1. C5H5I3GaN (P21/c): PET-MAD-S 1.6+D3(BJ) (machine-learned potential) unit cell volume 1129 Å³, number of formula units Z 4
2. ScNi (Pm-3m): r2SCAN+rVV10 unit-cell volume (2 atoms) 30.84 Å³, volume per atom 15.42 Å³
3. Ag2In (Cm): GGA-PBE conventional cell volume 236.7 Å³, number of atoms in the cell 12, volume per atom 19.73 Å³
4. TiV2C2 (C2/m): r2SCAN meta-GGA cell volume V 110.5 Å³, number of formula units Z 2
5. Ir4Rh3 (I4/mmm): r2SCAN meta-GGA unit cell volume 197.1 Å³, number of atoms in the cell 14, volume per atom 14.08 Å³
6. sodium perrhenate (NaReO4) (I41/amd): optB86b-vdW volume of the conventional unit cell 372.7 Å³, number of formula units Z 4
7. Pt4CoNi5 (P4/mmm): GGA-PBEsol cell volume V 123.9 Å³, number of formula units Z 1
8. AuGaTe2 (P-3m1): r2SCAN+rVV10 cell volume 98.20 Å³, number of formula units Z 1
9. LaPt2Zn2 (I4/mmm): PET-OMAD-S (machine-learned potential) unit cell volume (10 atoms) 190.6 Å³
10. SrPtCu4 (P-6m2): GGA-PBEsol volume of the conventional unit cell (6 atoms) 95.59 Å³
11. BaCuInH6 (F-43m): GGA-PBEsol cell volume 451.0 Å³, number of atoms in the cell 36
12. Au6Cu2Zn (Fmmm): HSE06 hybrid DFT (remark: doubtful: it relaxed to a cell whose proportions differ from the given one's by over 8%) unit cell volume 576.1 Å³, number of atoms in the cell 36
13. Mg4Co2O7 (Cmc21): PBE+U unit cell volume 536.6 Å³, number of atoms in the cell 52
14. Sc3Ni2In3 (P-62m): r2SCAN meta-GGA unit cell volume (8 atoms) 151.6 Å³
15. In3Sb2 (P-3m1): SCAN cell volume V 150.9 Å³, number of formula units Z 1, volume per atom 30.18 Å³
16. GdCo4B4 (P42/nmc): r2SCAN meta-GGA unit-cell volume 174.6 Å³, number of atoms in the cell 18
17. Zn3Sn5O8 (P4mm): rVV10 cell volume V (Z = 1) 277.7 Å³
18. SrMnAl9 (P63/mmc): r2SCAN meta-GGA cell volume V (Z = 2) 400.8 Å³
19. Co2Os2O7 (Fd-3m): PBE+U unit cell volume 998.8 Å³, number of atoms in the cell 88, volume per atom 11.35 Å³
20. RbAu2Tl2 (C2/m): r2SCAN meta-GGA unit cell volume (Z = 2) 298.3 Å³, volume per atom 29.83 Å³
21. Pb2Cu(OH)2Cl3 (I41/acd): r2SCAN+rVV10 unit-cell volume (160 atoms) 2843 Å³
22. GeZr2C3 (P3m1): r2SCAN meta-GGA unit cell volume (12 atoms) 180.4 Å³, volume per atom 15.04 Å³
23. TaNbMn2Cr2 (Imm2): PET-OMat-S (machine-learned potential) volume of the unit cell 162.8 Å³, number of atoms in the cell 12
24. ScHfZn4 (F-43m): r2SCAN meta-GGA volume of the unit cell 391.9 Å³, number of formula units Z 4
25. CsCl-type RhFe: SCAN unit-cell volume (Z = 1) 26.73 Å³, volume per atom 13.36 Å³
26. Co2PdNi2 (C2/m): GGA-PBEsol unit cell volume (10 atoms) 113.2 Å³, volume per atom 11.32 Å³
27. palladium monotelluride (PdTe) (P63mc): MS2 (remark: doubtful: it relaxed to a cell whose proportions differ from the given one's by over 8%) volume of the unit cell 98.27 Å³, number of atoms in the cell 4
28. C18H16Cl2N4O2Te2 (P-1): r2SCAN+rVV10 volume of the conventional unit cell (44 atoms) 513.6 Å³
29. NaGeCl3 (P21/c): r2SCAN+rVV10 volume of the unit cell (20 atoms) 545.2 Å³, volume per atom 27.26 Å³
30. BaHgS2 (Pmc21): r2SCAN meta-GGA unit cell volume (Z = 4) 455.2 Å³
31. ZrNb2N (P4/nmm): r2SCAN meta-GGA volume of the unit cell (Z = 2) 123.0 Å³
32. PtAgCu4 (Cm): EAM (force field) unit cell volume (Z = 2) 156.4 Å³